DFT results

rock-salt yttrium monoarsenide in Fm-3m, -4.5% biaxial strain in the (001) plane, other dimensions held; optB86b-vdW; DOS within ~0.2 eV of EF: 0.117 states/eV per atom; E_strain: 78.53 meV atom⁻¹; mean in-plane stress (negative in compression): -13.03 GPa
Nb2AlC MAX phase, -1.5% biaxial strain in the (10-10) plane; DFT-LDA; DOS within ~0.2 eV of EF: 0.394 states/eV per atom
cubic TaMo in Pm-3m; r2SCAN meta-GGA; DOS within ~0.2 eV of EF: 0.616 states/eV per atom; direction-averaged ωp: 8.019 eV; directionally averaged resistivity–mean free path product: 6.936 10⁻¹⁶ Ω m²
trigonal Pt2Ge3 in P-3m1; DFT (PBEsol); DOS within ~0.2 eV of EF: 0.480 states/eV per atom